Calculated properties

MACE-MPA-0 (machine-learned potential) predicts that hexagonal VGe2 (P6222, No. 180) has a unit-cell volume (Z = 3) of 131.8 Å³.
LDA gives Ca2CrO3Br (P4/nmm) (remark: not the ground state) a unit-cell volume of 200.1 Å³ and a number of atoms in the cell of 14.
PBE gives cubic Cr3Co3C (Fd-3m, No. 227) a unit-cell volume (112 atoms) of 1157 Å³.
LDA predicts that trigonal K2SrPbSn2O7 (P3, No. 143) has a unit-cell volume of 249.5 Å³ and a number of formula units Z of 1.
RPBE predicts that cuprite-type Ag2O has a unit-cell volume of 118.8 Å³ and a number of formula units Z of 2.
r²SCAN gives trigonal Pt7Cu2 (P-31m, No. 162) a unit-cell volume (9 atoms) of 131.2 Å³ and a volume per atom of 14.57 Å³.
r²SCAN gives monoclinic Ti8ZnSb2 (C2/m, No. 12) a unit-cell volume of 387.8 Å³ and a number of atoms in the cell of 22.
PBEsol gives Y2O2Se (I4/mmm) a unit-cell volume of 171.5 Å³ and a number of formula units Z of 2.
HSE06 gives monoclinic Ti2Nb4Ni9 (Cm, No. 8) a unit-cell volume of 392.1 Å³ and a number of formula units Z of 2.
r²SCANh predicts that rhombohedral Ni3TeO6 (R3, No. 146) has a unit-cell volume (hexagonal axes) of 308.4 Å³, a number of formula units Z of 3 and a volume per atom of 10.28 Å³.
PBEsol gives monoclinic K2ThSnS4 (P2/m, No. 10) a unit-cell volume (8 atoms) of 218.0 Å³.
HSE06 predicts that trigonal KNaO (P3m1, No. 156) has a unit-cell volume of 58.04 Å³ and a number of atoms in the cell of 3.
PBEsol gives LaSi (Cmcm) a unit-cell volume (Z = 8) of 394.2 Å³ and a volume per atom of 24.64 Å³.
vdW-DF-cx gives tetragonal ordered KNaS0.5Se0.5 (P4mm, No. 99) a unit-cell volume (6 atoms) of 165.9 Å³ and a volume per atom of 27.64 Å³.
revPBE+D3 predicts that Cd2SiO4 (Fddd) has a unit-cell volume of 711.2 Å³ and a number of atoms in the cell of 56.
PBE predicts that hexagonal TaPbSe2 (P-6m2, No. 187) has a unit-cell volume of 100.1 Å³ and a number of atoms in the cell of 4.
PBEsol gives PtGe (P213) a unit-cell volume of 128.5 Å³ and a number of atoms in the cell of 8.
r²SCAN gives tetragonal YScAs (P4/nmm, No. 129) a unit-cell volume of 133.7 Å³ and a number of formula units Z of 2.
r²SCAN gives monoclinic TiCr5 (C2/m, No. 12) a unit-cell volume (Z = 2) of 144.1 Å³.
PET-OMAD-S (machine-learned potential) predicts that hexagonal RbAgS (P63/mmc, No. 194) has a unit-cell volume (Z = 2) of 156.3 Å³.
vdW-DF-C09 predicts that rhombohedral ordered W0.5Mo0.5S2 (R3m, No. 160) has a unit-cell volume (hexagonal axes, 18 atoms) of 312.5 Å³.
HSEsol gives LiP3H2 (P6122) a unit-cell volume (Z = 6) of 609.1 Å³ and a volume per atom of 16.92 Å³.
PBEsol predicts that tetragonal ordered Zr0.75Hf0.25O2 (I-42m, No. 121) has a unit-cell volume (24 atoms) of 265.3 Å³.
PET-OMat-S (machine-learned potential) gives cubic Hg2S (Pn-3m, No. 224) a unit-cell volume (Z = 2) of 232.6 Å³.
PBE gives monoclinic ordered Ga1.5In1.5N2As (Cm, No. 8) a unit-cell volume of 420.3 Å³ and a number of atoms in the cell of 24.
r²SCAN predicts that Zr2Ti3Si4 (P41212) has a unit-cell volume of 583.9 Å³ and a number of formula units Z of 4.
revTPSS gives orthorhombic BeSiSb2 (Amm2, No. 38) a unit-cell volume (Z = 8) of 783.4 Å³ and a volume per atom of 24.48 Å³.
PET-OMat-S (machine-learned potential) predicts that tetragonal Mn2FeGaN (P4/mmm, No. 123) (remark: doubtful: it relaxed to a cell whose proportions differ from the given one's by over 8%) has a unit-cell volume of 54.06 Å³ and a number of formula units Z of 1.
r²SCAN gives hexagonal KF (P63/mmc, No. 194) a unit-cell volume (4 atoms) of 74.64 Å³ and a volume per atom of 18.66 Å³.
PET-MAD-S 1.6 (machine-learned potential) gives rutile TaO2 a unit-cell volume of 70.02 Å³ and a number of formula units Z of 2.
r²SCAN+rVV10 gives tetragonal Tl9YSe6 (I4/m, No. 87) a unit-cell volume (Z = 2) of 916.8 Å³ and a volume per atom of 28.65 Å³.
EAM (force field) predicts that L10 FeNi has a unit-cell volume (Z = 1) of 20.64 Å³.